r²SCAN+rVV10 gives orthorhombic TlC2N3 in No. 44 a magnetic moment per formula unit of 0.00 μB.
optB86b-vdW predicts that trigonal HgSb2O6 in No. 162 has a magnetic moment per formula unit of 0.00 μB.
r²SCAN+rVV10 gives orthorhombic TaBS in No. 63 a net magnetic moment of 0.00 μB per formula unit.
DFT-LDA predicts that tetragonal CoIr2MgC in No. 123 (remark: doubtful) has a net magnetic moment of 0.00 μB/formula unit.
r2SCAN meta-GGA predicts that Ge2RuI6 in C2/m has a total magnetic moment of 0.00 μB per formula unit.
r2SCAN meta-GGA predicts that rhombohedral Rh4Mg3Sc in No. 166 has a magnetic moment of 0.00 μB per formula unit.
r²SCAN+rVV10 gives orthorhombic FeTlI3 in No. 62 a total spin moment of 0.00 μB per formula unit.
PBE0 gives β-AlCaNaF6 a total spin moment of 0.00 μB per formula unit.
DFT-LDA gives tetragonal VBAsO in No. 129 (remark: other calculations of this phase find no net moment) a magnetic moment of 2.63 μB/formula unit.
HSE06 hybrid DFT predicts that spinel CrLiGeO4 in No. 74 has a magnetic moment of 0.00 μB/formula unit.
r²SCAN+rVV10 predicts that La3BiS6 in Pmn21 has a magnetic moment per formula unit of 0.00 μB.
r²SCAN+rVV10 gives Rb2NpI2Br4 in C2/m a net moment per formula unit of 0.00 μB.
r2SCAN meta-GGA predicts that cubic EuBa2SbO6 in No. 225 has a net magnetisation of 6.0 μB per formula unit.
r2SCAN meta-GGA predicts that rhombohedral Pb2RuLiO6 in No. 146 (remark: doubtful: two programs disagree under PBEsol; another spin order may be lower) has a net magnetic moment of 1.35 μB per formula unit.
r2SCAN meta-GGA predicts that monoclinic Rh2Sc6O in No. 14 has a total spin moment of 0.89 μB per formula unit.
r2SCAN meta-GGA gives cubic Al12W in No. 204 a total spin moment of 0.00 μB per formula unit.